DFT results

Task: estimate the HSE06+D3 result for TeO3 (C2/m).
Answer: unit cell volume (Z = 4) 222.4 Å³ and volume per atom 13.90 Å³

Q: What does PET-MAD-S 1.6 (machine-learned potential) give for Mg4Pd2GaAl (P-6)?
A: The unit-cell volume is 428.6 Å³, the number of formula units Z is 3 and the volume per atom is 17.86 Å³.

Q: What does r2SCAN meta-GGA give for La2Ru4Al3InB2 (I4mm)?
A: The conventional cell volume is 414.5 Å³ and the number of formula units Z is 2.

Q: What does r2SCAN meta-GGA give for LaNiSb (P63/mmc)?
A: The cell volume is 143.0 Å³ and the number of formula units Z is 2.

Q: What does HSE06 hybrid DFT give for Ca4As2ClBr (P2/m)?
A: The volume of the conventional unit cell is 223.3 Å³ and the number of formula units Z is 1.

Task: estimate the HSEsol result for NaYS2 (R-3m).
Answer: cell volume (hexagonal axes) 265.1 Å³, number of formula units Z 3 and volume per atom 22.09 Å³

Q: What does HSE06 hybrid DFT give for ZrW (Fd-3m)?
A: The unit-cell volume (16 atoms) is 293.7 Å³.

Q: What does HSE06 hybrid DFT give for UAsSe (P4/nmm)?
A: The conventional cell volume is 138.3 Å³ and the number of atoms in the cell is 6.